Crystal; Symmetry; Functional; E_VBM − E_VBM(opposite spin) [eV]; Conduction band edge splitting ΔEc between spin channels [eV]
PuBaS3; Pnma; r²SCAN+rVV10; 0.64; 1.19
C8H18MnN16O6; P-1; r²SCAN+rVV10; 1.39; 0.01
pyrochlore V2Y2O7; -; r²SCAN+U; 1.31; 1.01
InMo4S8; F-43m; r²SCAN; 0.09; 0.87
KLiWF6; C2/c; r²SCAN+U; 3.67; 1.01
IrNiKBr6; P312; r²SCAN+U+rVV10; 0.01; 0.20
Cs2Gd7SiCl18; R-3; r²SCAN+rVV10; 1.87; 0.05
Ti5Fe11O24; P1; r²SCAN+U; 1.10; 0.35
Mg2Sc3TiS8; R-3m; r²SCAN; 1.39; 0.31
C10H32CoN6O16S2; P-1; r²SCAN+U+rVV10; 0.58; 0.00
AmCs2Cl6; I4/mmm; r²SCAN+rVV10; 0.88; 2.21
Fe5O7; Cm; r²SCAN+U; 0.91; 0.06
Rb2Pu3O14Se2; P-1; r²SCAN+U; 0.27; 0.47
ReTl3ClF6; P4/mbm; r²SCAN; 1.22; 0.04
NpCdCsTe3; Cmcm; r²SCAN+rVV10; 0.92; 0.32
Na8CmO6; P-1; r²SCAN; 0.78; 2.06
NpAc3Na4S8; R-3m; r²SCAN+rVV10; 1.62; 0.17
ZnTiSn(PO4)3; R3c; r²SCAN+U; 2.73; 0.00
EuRbAsS3; P2_1/c; r²SCAN+rVV10; 2.00; 0.07
NpK2CsO4; C2/m; r²SCAN+U; 1.22; 0.29
Mo2CuBa2F14; C2/c; r²SCAN+U; 0.61; 1.32
CrIn2TlCl6; P2_1/c; r²SCAN+U+rVV10; 0.14; 1.03
Mn5Fe(PO4)6; P1; r²SCAN+U; 0.27; 0.40
EuBF4Cl; Pmn2_1; r²SCAN; 4.13; 0.47